DFT results

## Pa(BH4)3 in Fm-3c
hybrid DFT (HSE06) results
theoretical band gap: 1.03 eV

## Zn (0001)/VB (101)
r2SCAN+rVV10 results
work of separation: 2.68 J/m²
work of adhesion (at most twice the metal's surface energy): 1.15 J/m²
contact angle: 0 degrees
spacing: 1.71 Å

## tin(II) oxalate in C2/c, hole transport
HSE06 + SOC results
Seebeck coefficient at 300 K (doping 1e+18 per cm³): 756 μV/K
Seebeck coefficient at 300 K (doping 1e+19 per cm³): 557 μV/K
Seebeck coefficient at 300 K (doping 1e+20 per cm³): 359 μV/K
Seebeck coefficient at 300 K (doping 1e+21 per cm³): 162 μV/K

## CuMoF5 in P-1
r2SCAN+U results
bulk modulus: 39 GPa